{"formula": "Cu3Sn", "sg": "P63/mmc", "case": "+2% biaxial strain in the (0001) plane", "xc": "r2SCAN+SOC", "density of states within about 0.2 eV of the Fermi level [states/eV per atom]": 0.277, "mean in-plane stress, positive in tension [GPa]": 3.076}